With r2SCAN+rVV10, we obtain for amorphous Zr36Hf26Nb23Sr15 oxide (remark: a learned potential made the glass; this method failed its lab check; its conductivities tend to be low) a Allen-Feldman thermal conductivity at 300 K of 0.810 W/(m K) and a thermal diffusivity at 300 K of 0.342 mm²/s. Calculations on amorphous In62Ga38 oxide with r2SCAN+rVV10 (remark: a learned potential made the glass; this method failed its lab check; its conductivities tend to be low) yield a Allen-Feldman thermal conductivity at 300 K of 0.793 W/(m K) and a thermal diffusivity at 300 K of 0.313 mm²/s. Calculations on amorphous In0.74Hf0.26O1.63 with r2SCAN+rVV10 (remark: a learned potential made the glass; this method failed its lab check; its conductivities tend to be low) yield a Allen-Feldman thermal conductivity at 300 K of 0.807 W/(m K) and a thermal diffusivity at 300 K of 0.322 mm²/s.